| compound | space group | theory | result |
|---|---|---|---|
| ZrTiBi | I4/mmm | r2SCAN | plasma frequency 2.41 eV; √⟨v_F²⟩ 3.24 ×10⁵ m/s; ρ_0λ product 30.6 ×10⁻¹⁶ Ω m²; smallest principal plasma frequency 1.62 eV; largest principal value of ω_p 2.72 eV; resistivity–mean free path product along the best axis 24.6 ×10⁻¹⁶ Ω m² |
| calcium monophosphide (CaP) | P-62m | r2SCAN | frequency of the strongest IR mode 260 cm-1; I_IR of the strongest band 279 km/mol; summed IR intensity ΣI_IR 728 km/mol; highest longitudinal-optic (LO) polar mode frequency 332 cm-1 |